Calculated properties

triclinic K$_3$NpMo$_2$O$_{10}$ (P$\bar{1}$, no. 2) / r²SCAN / elastic stiffness constant C$_{45}$: -2.8 GPa / elastic stiffness constant C$_{46}$: -3.5 GPa / elastic stiffness constant C$_{56}$: 3.3 GPa
monoclinic Ba$_2$FeScO$_5$ (P2$_1$/m, no. 11), 300 K / r2SCAN+U / phonon thermal conductivity along the a axis: 2.5 W/m-K / phonon thermal conductivity along b: 3.6 W/m-K / lattice thermal conductivity κ$_l$ in the c direction: 2.6 W/m-K
Sc2S2Se (Immm), (100) surface, 14.9 Å film / HSE12s / calculated minimum direct band gap: 2.094 eV
rhombohedral MgTiN$_2$ (R$\bar{3}$m, no. 166) / B1WC / volume: 9.6 Å^3/atom
LuBi3O6 (R-3), O vacancy, site 18f at 0.02 0.17 0.87 / HSE06 (remark: further charges may be stable) / transition level (2+/0) above E$_v$: 2.40 eV / transition level (2+/0) below E$_c$: 1.05 eV
trigonal SrBiRuO$_6$ (P$\bar{3}$1c, no. 163) / r²SCAN / elastic stiffness constant C$_{11}$: 198 GPa / elastic stiffness constant C$_{12}$: 105 GPa / elastic stiffness constant C$_{13}$: 56.5 GPa / elastic stiffness constant C$_{33}$: 90.2 GPa / elastic stiffness constant C$_{44}$: 40.3 GPa / elastic stiffness constant C$_{15}$: 13.6 GPa
monoclinic MgCd$_2$O$_3$ (Cc, no. 9) / r²SCAN / formation energy relative to the convex hull: 108 meV/atom / cohesion energy: 3.78 eV/atom / ρ: 5.63 g/cm^3
cubic Ba$_2$NiRhO$_6$ (Fm$\bar{3}$m, no. 225) / r2SCAN+U / average spin moment per Ni atom including induced moments: 2 μ_B / average spin moment per Rh atom including induced moments: 3 μ_B
C2/c BiO2(100) on P42/mbc SeO2(100) / r2SCAN+rVV10 with HSE06 band edges / valence band offset ΔE$_v$ (positive if lower in SeO$_2$): 2.66 eV / conduction band offset ΔE$_c$ (positive if lower in SeO$_2$): -0.05 eV
YbI2 (P-3m1) / r2SCAN+rVV10 / in-plane (ab) electron effective mass: 0.40 m_0 / electron mass parallel to the c-axis: 2.2 m_0
monoclinic La$_6$Bi$_3$As$_2$Te (C2/m, no. 12) / r2SCAN+rVV10 / average QTAIM atomic volume of La: 24.4 Å^3 / average QTAIM atomic volume of Bi: 45.5 Å^3 / average QTAIM atomic volume of As: 38.1 Å^3 / average QTAIM atomic volume of Te: 42.4 Å^3
tetragonal Ti$_2$Ni$_2$Ir$_2$ZnAl (P$\bar{4}$m2, no. 115) / r²SCAN / Drude plasma frequency: 3.88 eV / root-mean-square Fermi velocity: 4.06 ×10⁵ m/s / product of resistivity and mean free path: 14.0 ×10⁻¹⁶ Ω m² / ω$_p$,min: 1.63 eV / largest principal plasma frequency: 6.32 eV / resistivity–mean free path product along the best axis: 5.46 ×10⁻¹⁶ Ω m²
Cs4B2S5 (Cm) / r2SCAN+rVV10 / volume: 33.6 Å^3/atom
Al$_{40}$O$_{60}$ glass, Au$_{\mathrm{i}}$ / HSE06 (remark: this method failed its lab check; a learned potential made the glass) / standard deviation over sites of the +3/+2 transition level above the valence band edge: 0.43 eV / standard deviation over sites of the +2/+1 transition level above the valence band edge: 0.45 eV / standard deviation over sites of the +1/0 transition level above the valence band edge: 0.39 eV / standard deviation over sites of the 0/-1 transition level above the valence band edge: 0.37 eV / standard deviation over sites of the +3/+1 transition level above the valence band edge: 0.39 eV / standard deviation over sites of the +1/-1 transition level above the valence band edge: 0.34 eV
trigonal InAl$_5$P$_4$Sb$_2$ (P3m1, no. 156) / LDA / DOS within ~0.4 eV of E$_F$: 0.109 states/eV per atom
trigonal NiSn$_4$ (P3$_1$21, no. 152), keeping the IrSn$_4$ lattice / r²SCAN / average distance from each atom to its closest neighbor: 2.754 Å / ⟨d⟩ from the Ni site to its 8 NNs: 2.760 Å
rhombohedral BaSrZnGa (R3m, no. 160) / r2SCAN+rVV10 / μ_Ba: 0.09 μ_B / μ_Sr: 0.04 μ_B / μ_Ga: 0.04 μ_B
monoclinic Ni$_2$Pt$_3$Zn$_4$ (C2/m, no. 12) / r²SCAN / product of resistivity and electron mean free path along the least favourable axis: 15.9 ×10⁻¹⁶ Ω m²
orthorhombic Sc$_7$BiP$_5$ (Cmcm, no. 63) / r²SCAN / Sc 3d electron count per atom (filled states): 1.8 / occupied Sc 3d band center relative to the Fermi level: -2.56 eV / Bi 6s electron count per atom (filled states): 1.7 / occupied Bi 6s band center relative to the Fermi level: -11.25 eV / Bi 6p electron count per atom (filled states): 4.0 / occupied Bi 6p band center relative to the Fermi level: -2.78 eV
MgAu12In3 (P4/mmm) / r²SCAN / D(E$_F$): 0.32 per eV per atom
orthorhombic MgAgSb (Pnma, no. 62) / r²SCAN / real dielectric function ε$_1$(633 nm): 25 / ε″(633 nm): 22
hexagonal CoNi$_3$Rh$_3$ (P6$_3$/m, no. 176) / r²SCAN / net magnetization: 1.13 μB per atom
cubic GaBi (Fm$\bar{3}$m, no. 225) / r2SCAN+rVV10 / real dielectric function ε$_1$(633 nm): -40 / ε″(633 nm): 16
rhombohedral Au$_2$BiSb (R$\bar{3}$m, no. 166) / r2SCAN+rVV10 / interband imaginary permittivity ε″ at 3 eV: 6.6 / interband imaginary permittivity ε″ at 5 eV: 3.3